r2SCAN run on Sr-Mg-Pd-Ag compound SrMgPdAg (R3m) finished: energy above hull = 68 meV/atom, cohesive energy = 3.05 eV/atom, states at Fermi level = 0.37 per eV per atom, unenhanced Sommerfeld coefficient = 3.44 mJ/(mol K²), density = 5.50 g/cm³